Formula; Symmetry; Theory; net transport spin polarization along the majority-spin direction [%]; ω_p,min over all directions [eV]; Maximum plasma frequency over all directions [eV]; Resistivity–MFP product [10⁻¹⁶ Ω m²]; ρλ along the best axis [10⁻¹⁶ Ω m²]; Resistivity–mean free path product along the least favorable axis [10⁻¹⁶ Ω m²]
CaGe2; P-3m1; r2SCAN; 0.00; 1.32; 1.92; 84.6; 69.6; 148.6
titanium niobium oxide (Ti₂NbO₆); P3̄1m, no. 162; r2SCAN; 98; 1.43; 2.31; 25.8; 16.1; 37.1